DFT results

When Ge5 Ti6 (space group Ibam) is calculated with DFT-r2SCAN, the volume of the conventional unit cell is 697.8 Å³ and the number of atoms in the cell is 44.
When Ag1 Ir1 Ni1 Rh1 (space group Cmm2) is calculated with PET-OMat-S (machine-learned potential), the volume of the conventional unit cell (8 atoms) is 116.5 Å³ and the volume per atom is 14.57 Å³.
We ran PBEsol+D3(BJ) on B1 Ga1 Li2 S4 (space group I-4) and found that its volume of the conventional unit cell is 264.5 Å³ and its number of formula units Z is 2.
We ran MACE-MPA-0 (machine-learned potential) on Ge1 Hf1 Ni1 Si1 (space group Pmn21) and found that its volume of the conventional unit cell is 123.2 Å³, its number of formula units Z is 2 and its volume per atom is 15.40 Å³.
When KLiNd2Mo4O16 (space group C2/c) is calculated with r²SCAN+rVV10, the volume of the conventional unit cell is 1299 Å³, the number of formula units Z is 4 and the volume per atom is 13.53 Å³.
When Nb1 Se2 (space group P63/mmc) is calculated with DFT-PBEsol, the volume of the conventional unit cell is 142.3 Å³ and the number of formula units Z is 2.
When C4 Hf1 Ta3 (space group P-3m1) is calculated with DFT-r2SCAN, the volume of the conventional unit cell is 91.12 Å³ and the number of atoms in the cell is 8.
When C3 Ge3 Si8 (space group Cm) is calculated with PBE+D3(BJ), the volume of the conventional unit cell is 460.2 Å³, the number of formula units Z is 2 and the volume per atom is 16.44 Å³.
When As1 Cu3 Se4 (space group Amm2) is calculated with PET-MAD-S 1.6 (machine-learned potential), the volume of the conventional unit cell is 347.2 Å³ and the number of formula units Z is 2.
We ran DFT-PBEsol on stannite-type Cu2HgSnSe4 and found that its volume of the conventional unit cell is 386.2 Å³ and its number of formula units Z is 2.
We ran r²SCAN+rVV10 on Cu1 La1 Se1 Te1 (space group P21/c) and found that its volume of the conventional unit cell is 395.8 Å³, its number of atoms in the cell is 16 and its volume per atom is 24.74 Å³.
We ran DFT-r2SCAN on B1 C1 Li1 (space group P-6m2) and found that its volume of the conventional unit cell (3 atoms) is 23.13 Å³.
When Eu2 Os1 Tb1 (space group Pnma) is calculated with PBE+U, the volume of the conventional unit cell (16 atoms) is 495.2 Å³ and the volume per atom is 30.95 Å³.
When Th3Si2 (space group P4/mbm) is calculated with DFT-r2SCAN, the volume of the conventional unit cell is 257.2 Å³ and the number of atoms in the cell is 10.
When TiO2(B) (space group C2/m) is calculated with revPBE, the volume of the conventional unit cell is 297.8 Å³ and the number of formula units Z is 8.
When Sc2MoN4 (space group Fd-3m) is calculated with DFT-r2SCAN, the volume of the conventional unit cell is 678.7 Å³, the number of formula units Z is 8 and the volume per atom is 12.12 Å³.
We ran DFT-r2SCAN on Cu1 Ir1 Mg1 Sc1 (space group F-43m) and found that its volume of the conventional unit cell (Z = 4) is 254.0 Å³.
When LaBi3 (space group Pm-3m) is calculated with vdW-DF2, the volume of the conventional unit cell is 144.8 Å³ and the number of formula units Z is 1.
We ran rVV10 on Hf1 S1 Se5 Sn2 (space group P3m1) and found that its volume of the conventional unit cell (Z = 1) is 236.2 Å³.
When antiperovskite Sc3InC (space group Pm-3m) is calculated with DFT-r2SCAN, the volume of the conventional unit cell (5 atoms) is 93.74 Å³.
We ran WC on C2 O6 Sn1 (space group C2) and found that its volume of the conventional unit cell (18 atoms) is 177.3 Å³.
We ran r²SCAN+D3(BJ)-ATM on KGaPo2 (space group I4/mcm) and found that its volume of the conventional unit cell is 544.5 Å³ and its number of formula units Z is 4.
When Ba1 O9 Sn1 Sr2 Ti2 (space group P3m1) is calculated with PET-OMat-S (machine-learned potential), the volume of the conventional unit cell is 196.3 Å³ and the number of formula units Z is 1.
When ordered PbS0.4Se0.6 (space group R-3m) is calculated with DFT-HSE06, the volume of the conventional unit cell (hexagonal axes, 30 atoms) is 846.8 Å³.